PET-OMat-S (machine-learned potential) predicts that VMoC2 [P3m1] (2 + 2 superlattice) has a shear modulus (Hill average) of 183.8 GPa, a Young's modulus (Hill average) of 463.7 GPa, a highest zone-centre vibration of the computed cell of 723.3 cm⁻¹, a Poisson's ratio (Hill average) of 0.262, a longitudinal speed of sound in a polycrystal of 8.904 km/s and a transverse speed of sound in a polycrystal of 5.059 km/s.
DFT-r2SCAN gives Pd4CuBi [C2/m] an electrons per atom (filled shells, Bi 6p) of 3.1 and a band centre from the Fermi level (filled shells, Bi 6p) of -4.56 eV.
DFT-r2SCAN gives a neutral Pt vacancy in Ni7Pt [Fm-3m] (Pt-rich) a unrelaxed formation energy of 2.60 eV and a change of net moment of 0.4 μB.
r²SCAN + SOC gives ZrVTe4 [P2/m] a spin magnetisation of 0.10 T.
SevenNet-l3i5 (machine-learned potential) predicts that TaTe3Se [Ama2] has a bulk modulus of 22 GPa.
r²SCAN and r²SCAN+rVV10 predicts that Y2SnS4 [C2/m] has a static permittivity of 42.6.
r²SCAN+rVV10 gives CdAl4As4Te [I-4] a volume of 24.8 Å³/atom.
r²SCAN with HSE06 band edges predicts that interstitial Na in NaYRuH6 [F-43m] (in the growth that favours it most) has a formation energy with Fermi level at valence band top (charge +1) of -1.53 eV and a formation energy with Fermi level at valence band top (charge 0) of 2.35 eV.
DFT-r2SCAN gives Ag5Au [Cmmm] a unscreened plasma energy of free electrons of 8.48 eV, a plasmonic quality −ε1/ε2 at 633 nm of 10, a sunlight absorbed by an opaque piece of 10 %, a daylight through a 10 nm film of 60 %, a width of hyperbolic range of 0.00 eV and a mean interband ε2 from 800 to 2500 nm of 12.
HLE16 gives lead metatantalate [P4/mmm] ([001] axis strained uniaxially by +0.75%) a computed smallest direct gap of 2.504 eV.
DFT-r2SCAN predicts that Ca2ZnGa3Al4 [P-4m2] has a bulk modulus of 65 GPa.
PET-OMAD-S+D3(BJ) (machine-learned potential) gives InAl4As2Sb3 [Cm] (remark: without LO-TO splitting) a top optical phonon of 351 cm-1.
SCAN+rVV10 predicts that a (110) slab of WIr2Al [P4/mmm] (6.0 Å thin film) has a work function of 5.10 eV.
EAM (force field) gives TaW2 [P6_3/mmc] a volume of 17.8 Å³/atom.
DFT-r2SCAN predicts that Y2PdAg [P4/mmm] has a resistivity from phonons at 300 K (in the basal plane) of 17.60 μΩ cm, a resistivity from phonons at 300 K (along c) of 18.63 μΩ cm, an electron-phonon coupling constant λ of 0.479 and an electrons' mean free path at 300 K of 5.571 nm.
DFT (LDA) predicts that HfNb2P [Cmcm] (at 15 GPa) has a density of states within about 0.2 eV of the Fermi level of 0.479 states/eV per atom.
DFT-r2SCAN predicts that Nb3Pt2N [P4_132] has a states at the Fermi level of 0.68 per eV per atom.
DFT-r2SCAN predicts that Ta6W3Re [P2_1/m] has a volume of 16.9 Å³/atom.
DFT-r2SCAN gives Np2Ir3Zn [R-3m] a volume of 17.9 Å³/atom.
r²SCAN+rVV10 predicts that Al0.64Zn0.36O1.32 glass (remark: a learned potential made the glass) has a density of 3.84 g/cm³.
DFT-r2SCAN predicts that a (111) slab of titanium [Fmmm] (Ti-terminated, with Ti beneath) has a work function of 4.34 eV. Experiment gives Ti (P63/mmc) a work function of 4.3 eV (approximate value).
DFT-r2SCAN predicts that K2NaSrCaY3Mn4O16 [P1] has an energy of formation of -2.69 eV/atom.
DFT-r2SCAN gives nickel a bulk modulus of 221 GPa. As measured, Ni (Fm-3m) has a bulk modulus of 186 GPa (isothermal).
DFT-r2SCAN predicts that Sr3Ir2Ga9 [Immm] has a plasma frequency of 3.22 eV, a rms Fermi velocity of 5.09 ×10⁵ m/s, a resistivity times mean free path of 26.4 ×10⁻¹⁶ Ω m², a lowest plasma frequency of 2.28 eV, a highest plasma frequency of 4.23 eV and a resistivity times mean free path along best axis of 15.8 ×10⁻¹⁶ Ω m².
r²SCAN with HSE06 band edges gives a La-site vacancy (V(La)) in La3CuGeS7 [P6_3] (remark: further charges may be stable) a transition level above valence band (+1/-2) of 0.69 eV, a transition level below conduction band (+1/-2) of 2.02 eV, a transition level above valence band (-2/-3) of 1.38 eV and a transition level below conduction band (-2/-3) of 1.33 eV.
r²SCAN+rVV10 with HSE06 band edges gives an Al substitutional on Mg (Al(Mg)) in Mg3HgSe4 [P-43m] (at the chemical potential limit most favorable to the defect) a formation energy with Fermi level in mid gap of -0.24 eV.
DFT-r2SCAN gives Sr2LaCu4O8 [Cmmm] a log moment slope with log volume of 0.70 and a hydrostatic bulk modulus of 118 GPa.
HISS gives Ta2Nb2Au [C2/m] a computed band gap of 0.00 eV.
r²SCAN+rVV10 predicts that Mg4GeSi [R-3m] has a volume of 21.1 Å³/atom.
r²SCAN+U+rVV10 gives cobalt bromide [P-3m1] a distance to the next valence band of its spin of 0.00 eV.
r²SCAN, for the best-conducting or the mean polarisation gives Fe5GaAl4 [P4/mmm] (remark: above a zero of ε1 at 0.36 eV that is too damped to count) an energy of the lowest plasmon for the best-conducting or the mean polarisation of 17.80 eV.
DFT-r2SCAN predicts that Zr5ZnBi3 [P6_3/mcm] has a mean interband ε2 from 800 to 2500 nm of 37.